Calculated properties

formula & symmetry & functional & electronic heat capacity coefficient γ [mJ/(mol K²)] \\
\hline
orthorhombic La₃Rh₂CdGa₂ & Amm2 & PBEsol+DMFT & 13.864 \\
Fe9Al2Pt & P-3m1 & PBEsol+DMFT & 228.5 \\
tetragonal VZn₅Ag₂ & I4/mmm & PBEsol+DMFT & 22.208 \\
rhombohedral LaFe₂Ge & R3̄m & PBEsol+DMFT & 112.80 \\